Calculated properties

Cs2Cu4ClF11 (space group C2); hybrid DFT (HSE06); computed least direct gap: 2.11 eV; density: 4.36 g/cm³
AsBiSe$_2$Te, 2D sheet, two layers, parallel, Te over Bi; PBE+D3(BJ); binding energy of the two layers: 0.385 J/m²